When Bi1 Ga3 (P6$_3$/mmc) is calculated with r²SCAN, the volume-normalized absorption cross section of a small nanosphere in water (400–700 nm) is 6.5 μm²/μm³ and the volume-normalized absorption cross section of a small nanosphere in water (700–1350 nm) is 1.6 μm²/μm³.
We ran r²SCAN on Ag3 Ca3 P1 (Cmcm) and found that its volume-normalized absorption cross section of a small nanosphere in water (400–700 nm) is 33 μm²/μm³ and its volume-normalized absorption cross section of a small nanosphere in water (700–1350 nm) is 5.5 μm²/μm³.
When Ni6 Sn1 V1 (P4/mmm) is calculated with r²SCAN, the volume-normalized absorption cross section of a small nanosphere in water (400–700 nm) is 12 μm²/μm³ and the volume-normalized absorption cross section of a small nanosphere in water (700–1350 nm) is 2.5 μm²/μm³.
When Ba2 In1 Si1 (Amm2) is calculated with r²SCAN, the volume-normalized absorption cross section of a small nanosphere in water (400–700 nm) is 16 μm²/μm³ and the volume-normalized absorption cross section of a small nanosphere in water (700–1350 nm) is 6.4 μm²/μm³.